AgAu (P4/mmm) | r2SCAN meta-GGA | unit cell volume 34.66 Å³ | number of formula units Z 1
tetragonal Sr$_{2}$ZrRuO$_{6}$ (I4/m, #87) | GGA-PBEsol | unit cell volume (Z = 2) 255.3 Å³
tetragonal ScRuAl$_{5}$ (P4/mmm, #123) | GGA-PBEsol | unit cell volume (7 atoms) 117.5 Å³
tetragonal CuHg$_{2}$BS$_{4}$ (I-4, #82) | GGA-PBEsol | unit cell volume 300.9 Å³ | number of formula units Z 2
orthorhombic AgNO$_{2}$ (silver nitrite) (Imm2, #44) | r2SCAN meta-GGA | unit cell volume 107.4 Å³ | number of formula units Z 2 | volume per atom 13.42 Å³
HfPd2Te6 (R-3) | PET-OMAD-S (machine-learned potential) | unit cell volume (hexagonal axes, Z = 3) 698.8 Å³ | volume per atom 25.88 Å³
Ta2SeS (P-6m2) | r2SCAN+D3(BJ)-ATM | unit cell volume 64.97 Å³ | number of formula units Z 1
monoclinic Ir$_{4}$Tl$_{4}$AlB (C2/m, #12) | PET-OMAD-S (machine-learned potential) | unit cell volume 346.9 Å³ | number of atoms in the cell 20 | volume per atom 17.34 Å³
orthorhombic KAs (P2$_{1}$2$_{1}$2$_{1}$, #19) | HSE06 hybrid DFT | unit cell volume (16 atoms) 509.6 Å³
In2AlGaP2As2 (Cmm2) | HSE06 hybrid DFT | unit cell volume 386.3 Å³ | number of formula units Z 2 | volume per atom 24.14 Å³
cubic Cu$_{3}$AsS$_{4}$ (P-43m, #215) | HSE06 hybrid DFT | unit cell volume (8 atoms) 147.4 Å³
BaTi2O4 (P4/mmm) | r2SCAN+U | unit cell volume (Z = 3) 262.1 Å³
rhombohedral Sr$_{4}$Th$_{3}$UN$_{8}$ (R-3m, #166) | r2SCAN meta-GGA | unit cell volume (hexagonal axes, 48 atoms) 850.6 Å³
tetragonal SrMgTiO$_{4}$ (P4mm, #99) | r2SCAN meta-GGA | unit cell volume 171.2 Å³ | number of formula units Z 2
orthorhombic SbF$_{3}$ (antimony trifluoride) (Cmcm, #63) | PET-MAD-S 1.6 (machine-learned potential) | unit cell volume (16 atoms) 235.2 Å³
orthorhombic Nb(S$_{2}$)(P$_{2}$S$_{6}$) (Cmce, #64) | r2SCAN+rVV10 | unit cell volume 2248 Å³ | number of formula units Z 8